{"compound": "InGaN₂", "space_group": "#115", "system": "temperature: 300", "method": "Boltzmann equation in PET-MAD, on a structure that the potential relaxed and DFT didn't", "ratio of coherences' conductivity κ_C to total lattice thermal conductivity at room temperature (Boltzmann equation, machine-learned force field) [%]": 0.00, "four-phonon scattering fraction for heat-carrying phonons at room temperature (BTE, MLIP) [%]": 7.0, "thermal-conductivity-weighted median phonon mean free path at room temperature from the BTE with a machine-learning interatomic potential [nm]": 187.1, "MLIP lattice thermal conductivity in the a direction at room temperature from the phonon BTE [W/(m·K)]": 102.91, "lattice contribution to the thermal conductivity along b at room temperature (Boltzmann transport, ML interatomic potential) [W/(m·K)]": 102.91, "κ_ph ∥ c (300 K, BTE, ML potential) [W/(m·K)]": 75.64}
{"compound": "Mg₃MoN₄", "space_group": "#31", "system": "temperature: 300", "method": "Boltzmann equation in PET-MAD, on a structure that the potential relaxed and DFT didn't", "ratio of coherences' conductivity κ_C to total lattice thermal conductivity at room temperature (Boltzmann equation, machine-learned force field) [%]": 0.80, "four-phonon scattering fraction for heat-carrying phonons at room temperature (BTE, MLIP) [%]": 3.1, "thermal-conductivity-weighted median phonon mean free path at room temperature from the BTE with a machine-learning interatomic potential [nm]": 144.4, "MLIP lattice thermal conductivity in the a direction at room temperature from the phonon BTE [W/(m·K)]": 40.11, "lattice contribution to the thermal conductivity along b at room temperature (Boltzmann transport, ML interatomic potential) [W/(m·K)]": 30.56, "κ_ph ∥ c (300 K, BTE, ML potential) [W/(m·K)]": 39.21}
{"compound": "AgV₄O₁₀F", "space_group": "#42", "system": "temperature: 300", "method": "Boltzmann equation in PET-MAD, on a structure that the potential relaxed and DFT didn't", "ratio of coherences' conductivity κ_C to total lattice thermal conductivity at room temperature (Boltzmann equation, machine-learned force field) [%]": 41.00, "four-phonon scattering fraction for heat-carrying phonons at room temperature (BTE, MLIP) [%]": 21.0, "thermal-conductivity-weighted median phonon mean free path at room temperature from the BTE with a machine-learning interatomic potential [nm]": 1.4, "MLIP lattice thermal conductivity in the a direction at room temperature from the phonon BTE [W/(m·K)]": 2.04, "lattice contribution to the thermal conductivity along b at room temperature (Boltzmann transport, ML interatomic potential) [W/(m·K)]": 0.62, "κ_ph ∥ c (300 K, BTE, ML potential) [W/(m·K)]": 1.37}
{"compound": "TiW₃O₈", "space_group": "#186", "system": "temperature: 300, grain: 50", "method": "Boltzmann equation in PET-MAD, on a structure that the potential relaxed and DFT didn't", "ratio of coherences' conductivity κ_C to total lattice thermal conductivity at room temperature (Boltzmann equation, machine-learned force field) [%]": 2.10, "four-phonon scattering fraction for heat-carrying phonons at room temperature (BTE, MLIP) [%]": 2.8, "thermal-conductivity-weighted median phonon mean free path at room temperature from the BTE with a machine-learning interatomic potential [nm]": 90.9, "MLIP lattice thermal conductivity in the a direction at room temperature from the phonon BTE [W/(m·K)]": 13.74, "lattice contribution to the thermal conductivity along b at room temperature (Boltzmann transport, ML interatomic potential) [W/(m·K)]": 13.74, "κ_ph ∥ c (300 K, BTE, ML potential) [W/(m·K)]": 8.82}
{"compound": "rubidium aluminate", "space_group": "#61", "system": "temperature: 300", "method": "Boltzmann equation in PET-MAD, on a structure that the potential relaxed and DFT didn't", "ratio of coherences' conductivity κ_C to total lattice thermal conductivity at room temperature (Boltzmann equation, machine-learned force field) [%]": 56.32, "four-phonon scattering fraction for heat-carrying phonons at room temperature (BTE, MLIP) [%]": 16.3, "thermal-conductivity-weighted median phonon mean free path at room temperature from the BTE with a machine-learning interatomic potential [nm]": 1.4, "MLIP lattice thermal conductivity in the a direction at room temperature from the phonon BTE [W/(m·K)]": 1.74, "lattice contribution to the thermal conductivity along b at room temperature (Boltzmann transport, ML interatomic potential) [W/(m·K)]": 2.03, "κ_ph ∥ c (300 K, BTE, ML potential) [W/(m·K)]": 1.93}